DFT results

NdZrH4 in P4/mmm
functional: r²SCAN
resistivity at 300 K: 18.6 μΩ cm

PdSnSe2 in R-3m
functional: PBEsol
resistivity at 300 K: 25.2 μΩ cm